Computed values

orthorhombic MnNi2LiO4 (Cmmm) was studied in harmonic phonons (r²SCAN+U, with PBEsol+U's Born charges), where its ratio of the lowest phonon gap's upper edge to its lower (1 if there is no gap) by r2SCAN+U equals 1, its zero-point energy by r2SCAN+U equals 63.4 meV per atom, its vibrational entropy at 298 K by r2SCAN+U equals 141.6 J/(mol K) and its harmonic heat capacity at 298 K by r2SCAN+U equals 157.6 J/(mol K). Within harmonic phonons (r²SCAN+U, with PBEsol+U's Born charges), monoclinic lithium nickel oxide (LiNiO2) (P2_1/c) is found to have a ratio of the lowest phonon gap's upper edge to its lower (1 if there is no gap) by r2SCAN+U of 1, a zero-point energy by r2SCAN+U of 71.6 meV per atom, a vibrational entropy at 298 K by r2SCAN+U of 60.4 J/(mol K) and a harmonic heat capacity at 298 K by r2SCAN+U of 74.4 J/(mol K). quadruple perovskite Mn4Cu3CaO12 (Im-3) was studied in r²SCAN+U, harmonic, where its ratio of the lowest phonon gap's upper edge to its lower (1 if there is no gap) by r2SCAN+U equals 1.02, its zero-point energy by r2SCAN+U equals 71.4 meV per atom and its vibrational entropy at 298 K by r2SCAN+U equals 322 J/(mol K). Within harmonic phonons (r²SCAN+U, with PBEsol+U's Born charges), Li2Ni2TiO5 (C2/m) is found to have a ratio of the lowest phonon gap's upper edge to its lower (1 if there is no gap) by r2SCAN+U of 1, a zero-point energy by r2SCAN+U of 67.9 meV per atom, a vibrational entropy at 298 K by r2SCAN+U of 163 J/(mol K) and a harmonic heat capacity at 298 K by r2SCAN+U of 191 J/(mol K). Within harmonic phonons (r²SCAN+U, with PBEsol+U's Born charges), tetragonal MnLi4OF4 (I4/mmm) is found to have a ratio of the lowest phonon gap's upper edge to its lower (1 if there is no gap) by r2SCAN+U of 1, a zero-point energy by r2SCAN+U of 54.8 meV per atom, a vibrational entropy at 298 K by r2SCAN+U of 210 J/(mol K) and a harmonic heat capacity at 298 K by r2SCAN+U of 208 J/(mol K). In experiments on MnO (Fm-3m), the standard entropy is 14.3 cal/(mol K) (298 K, nonstoichiometric compound) and the heat capacity is 45.44 J/(mol K) (manganosite, 298 K). rock-salt manganese(II) oxide (MnO) (Fm-3m) was studied in harmonic phonons (r²SCAN+U, with PBEsol+U's Born charges), where its ratio of the lowest phonon gap's upper edge to its lower (1 if there is no gap) by r2SCAN+U equals 1, its zero-point energy by r2SCAN+U equals 49.6 meV per atom, its vibrational entropy at 298 K by r2SCAN+U equals 46.0 J/(mol K) and its harmonic heat capacity at 298 K by r2SCAN+U equals 42.8 J/(mol K). Li3CoO2(O2)2 (R-3m) was studied in r²SCAN+U, harmonic, where its ratio of the lowest phonon gap's upper edge to its lower (1 if there is no gap) by r2SCAN+U equals 1.6, its zero-point energy by r2SCAN+U equals 75.3 meV per atom, its vibrational entropy at 298 K by r2SCAN+U equals 158 J/(mol K) and its harmonic heat capacity at 298 K by r2SCAN+U equals 183 J/(mol K). Experiment gives Li2TiO3 (A) a standard entropy of 91.76 J/(mol K) (298 K). Within r²SCAN+U, harmonic, monoclinic lithium metatitanate (Li2TiO3) (C2/c) is found to have a ratio of the lowest phonon gap's upper edge to its lower (1 if there is no gap) by r2SCAN+U of 1.02, a zero-point energy by r2SCAN+U of 73.4 meV per atom and a vibrational entropy at 298 K by r2SCAN+U of 90.6 J/(mol K). In the lab, CaTiO3 (Pnma) shows a standard entropy of 93.3 J/(mol K) (perovskite, 298 K). Within r²SCAN+U, harmonic, perovskite calcium titanate (CaTiO3) (Pnma) is found to have a ratio of the lowest phonon gap's upper edge to its lower (1 if there is no gap) by r2SCAN+U of 1.3, a zero-point energy by r2SCAN+U of 64.7 meV per atom and a vibrational entropy at 298 K by r2SCAN+U of 93.0 J/(mol K). Within harmonic phonons (r²SCAN+U, with PBEsol+U's Born charges), trigonal Cr2Li9F15 (P-3) is found to have a ratio of the lowest phonon gap's upper edge to its lower (1 if there is no gap) by r2SCAN+U of 1, a zero-point energy by r2SCAN+U of 61.2 meV per atom, a vibrational entropy at 298 K by r2SCAN+U of 491 J/(mol K) and a harmonic heat capacity at 298 K by r2SCAN+U of 517 J/(mol K). Measurements on MnF2 (P42/mnm) find a standard entropy of 22.25 cal/(mol K) (powder, 298.15 K, calorimetry) and a heat capacity of 15.96 cal/(mol K) (298.15 K, calorimetry). rutile manganese(II) fluoride (MnF2) was studied in harmonic phonons (r²SCAN+U, with PBEsol+U's Born charges), where its ratio of the lowest phonon gap's upper edge to its lower (1 if there is no gap) by r2SCAN+U equals 1, its zero-point energy by r2SCAN+U equals 44.6 meV per atom, its vibrational entropy at 298 K by r2SCAN+U equals 79.2 J/(mol K) and its harmonic heat capacity at 298 K by r2SCAN+U equals 65.7 J/(mol K). cubic WVBa2O6 (Fm-3m) (element: V) was studied in harmonic phonons (r²SCAN+U, with PBE+U's Born charges), where its ratio of the lowest phonon gap's upper edge to its lower (1 if there is no gap) by r2SCAN+U equals 1.19, its zero-point energy by r2SCAN+U equals 59.5 meV per atom, its vibrational entropy at 298 K by r2SCAN+U equals 219 J/(mol K), its harmonic heat capacity at 298 K by r2SCAN+U equals 199 J/(mol K), its mean frequency of V's vibrations by r2SCAN+U equals 262 cm⁻¹ and its root-mean-square displacement of V along one axis at 298 K by r2SCAN+U equals 0.058 Å. Li4WO5 (P-1) was studied in r²SCAN+U, harmonic, where its ratio of the lowest phonon gap's upper edge to its lower (1 if there is no gap) by r2SCAN+U equals 1, its zero-point energy by r2SCAN+U equals 72.6 meV per atom and its vibrational entropy at 298 K by r2SCAN+U equals 164 J/(mol K). Within harmonic phonons (r²SCAN+U, with PBE+U's Born charges), CuCrF6 (R-3) is found to have a ratio of the lowest phonon gap's upper edge to its lower (1 if there is no gap) by r2SCAN+U of 1, a zero-point energy by r2SCAN+U of 58.7 meV per atom, a vibrational entropy at 298 K by r2SCAN+U of 160.0 J/(mol K) and a harmonic heat capacity at 298 K by r2SCAN+U of 161.6 J/(mol K). Within harmonic phonons (r²SCAN+U, with PBEsol+U's Born charges), trigonal VLi5O2F4 (P-3m1) is found to have a ratio of the lowest phonon gap's upper edge to its lower (1 if there is no gap) by r2SCAN+U of 1, a zero-point energy by r2SCAN+U of 63.8 meV per atom, a vibrational entropy at 298 K by r2SCAN+U of 204 J/(mol K) and a harmonic heat capacity at 298 K by r2SCAN+U of 236 J/(mol K). Within harmonic phonons (r²SCAN+U, with PBEsol+U's Born charges), monoclinic CoCuLi2O4 (P2/m) is found to have a ratio of the lowest phonon gap's upper edge to its lower (1 if there is no gap) by r2SCAN+U of 1, a zero-point energy by r2SCAN+U of 73.6 meV per atom, a vibrational entropy at 298 K by r2SCAN+U of 114.4 J/(mol K) and a harmonic heat capacity at 298 K by r2SCAN+U of 146.4 J/(mol K). Within harmonic phonons (r²SCAN+U, with PBE+U's Born charges), LiCrO2 (P4/mmm) is found to have a ratio of the lowest phonon gap's upper edge to its lower (1 if there is no gap) by r2SCAN+U of 1, a zero-point energy by r2SCAN+U of 77.6 meV per atom, a vibrational entropy at 298 K by r2SCAN+U of 52.8 J/(mol K) and a harmonic heat capacity at 298 K by r2SCAN+U of 71.2 J/(mol K). monoclinic MnNiLi2O4 (P2/c) was studied in harmonic phonons (r²SCAN+U, with PBEsol+U's Born charges), where its ratio of the lowest phonon gap's upper edge to its lower (1 if there is no gap) by r2SCAN+U equals 1, its zero-point energy by r2SCAN+U equals 71.5 meV per atom, its vibrational entropy at 298 K by r2SCAN+U equals 121.6 J/(mol K) and its harmonic heat capacity at 298 K by r2SCAN+U equals 148.8 J/(mol K). Within r²SCAN+U, harmonic, cubic FeMnSr2O6 (Fm-3m) is found to have a ratio of the lowest phonon gap's upper edge to its lower (1 if there is no gap) by r2SCAN+U of 1.11, a zero-point energy by r2SCAN+U of 53.5 meV per atom and a vibrational entropy at 298 K by r2SCAN+U of 221 J/(mol K). tetragonal magnesium manganite (MgMn2O4) (element: Mn) was studied in harmonic phonons (r²SCAN+U, with PBE+U's Born charges), where its ratio of the lowest phonon gap's upper edge to its lower (1 if there is no gap) by r2SCAN+U equals 1, its zero-point energy by r2SCAN+U equals 71.5 meV per atom, its vibrational entropy at 298 K by r2SCAN+U equals 113.4 J/(mol K), its harmonic heat capacity at 298 K by r2SCAN+U equals 129.5 J/(mol K), its mean frequency of Mn's vibrations by r2SCAN+U equals 280 cm⁻¹ and its root-mean-square displacement of Mn along one axis at 298 K by r2SCAN+U equals 0.067 Å. Within harmonic phonons (r²SCAN+U, with PBEsol+U's Born charges), ilmenite-type MnNiO3 (R-3) is found to have a ratio of the lowest phonon gap's upper edge to its lower (1 if there is no gap) by r2SCAN+U of 1.1, a zero-point energy by r2SCAN+U of 76.7 meV per atom, a vibrational entropy at 298 K by r2SCAN+U of 73.0 J/(mol K) and a harmonic heat capacity at 298 K by r2SCAN+U of 89.0 J/(mol K). Within harmonic phonons (r²SCAN+U, with PBEsol+U's Born charges), orthorhombic perovskite scandium chromite (ScCrO3) is found to have a ratio of the lowest phonon gap's upper edge to its lower (1 if there is no gap) by r2SCAN+U of 1.04, a zero-point energy by r2SCAN+U of 73.5 meV per atom, a vibrational entropy at 298 K by r2SCAN+U of 78.0 J/(mol K) and a harmonic heat capacity at 298 K by r2SCAN+U of 91.5 J/(mol K). Within harmonic phonons (r²SCAN+U, with PBE+U's Born charges), rhombohedral CoNi3O4 (R-3m) is found to have a ratio of the lowest phonon gap's upper edge to its lower (1 if there is no gap) by r2SCAN+U of 1, a zero-point energy by r2SCAN+U of 59.2 meV per atom, a vibrational entropy at 298 K by r2SCAN+U of 152.0 J/(mol K) and a harmonic heat capacity at 298 K by r2SCAN+U of 162.4 J/(mol K). In experiments on Cr2O3 (R-3c), the standard entropy is 81.1 J/(mol K) (escolaite, 298.15 K) and the heat capacity is 118.7 J/(mol K) (corundum, 298 K). rhombohedral chromium(III) oxide (Cr2O3) (R-3c) was studied in harmonic phonons (r²SCAN+U, with PBEsol+U's Born charges), where its ratio of the lowest phonon gap's upper edge to its lower (1 if there is no gap) by r2SCAN+U equals 1.09, its zero-point energy by r2SCAN+U equals 79.4 meV per atom, its vibrational entropy at 298 K by r2SCAN+U equals 66.5 J/(mol K) and its harmonic heat capacity at 298 K by r2SCAN+U equals 87.5 J/(mol K). hexagonal TiRbF5 (P6_3/m) (element: Ti) was studied in r²SCAN+U, harmonic, where its ratio of the lowest phonon gap's upper edge to its lower (1 if there is no gap) by r2SCAN+U equals 1.37, its zero-point energy by r2SCAN+U equals 48.8 meV per atom, its vibrational entropy at 298 K by r2SCAN+U equals 223.3 J/(mol K), its harmonic heat capacity at 298 K by r2SCAN+U equals 146.3 J/(mol K), its mean frequency of Ti's vibrations by r2SCAN+U equals 368 cm⁻¹ and its root-mean-square displacement of Ti along one axis at 298 K by r2SCAN+U equals 0.162 Å. Within harmonic phonons (r²SCAN+U, with PBEsol+U's Born charges), BeAl2VO6 (Pna21) is found to have a ratio of the lowest phonon gap's upper edge to its lower (1 if there is no gap) by r2SCAN+U of 1.02, a zero-point energy by r2SCAN+U of 93.0 meV per atom, a vibrational entropy at 298 K by r2SCAN+U of 108 J/(mol K) and a harmonic heat capacity at 298 K by r2SCAN+U of 158 J/(mol K). Within harmonic phonons (r²SCAN+U, with PBEsol+U's Born charges), triclinic CoLi3F5 (P-1) is found to have a ratio of the lowest phonon gap's upper edge to its lower (1 if there is no gap) by r2SCAN+U of 1, a zero-point energy by r2SCAN+U of 55.5 meV per atom, a vibrational entropy at 298 K by r2SCAN+U of 188.1 J/(mol K) and a harmonic heat capacity at 298 K by r2SCAN+U of 186.3 J/(mol K).